crystal & symmetry & system & method & isomer shift against CaSnO3 or SnO2 (Sn) [mm/s] & quadrupole splitting (Sn) [mm/s] & field gradient Vzz (Sn) [×10²¹ V/m²] & field gradient's asymmetry (Sn) \\
\hline
RhSnTe4 & C2/m & 119Sn Mössbauer spectroscopy & r2SCAN+rVV10 & 2.04 & 0.52 & -6.19 & 0.28 \\